Calculated properties

SSeSi (No. 12), fluorine atom occupying a selenium lattice site (FSe) / r²SCAN+rVV10 with HSE06 band edges / unpaired electron count at charge +1: 0.00 / unpaired electron count at charge 0: 1 / unpaired electron count at charge -1: 0.00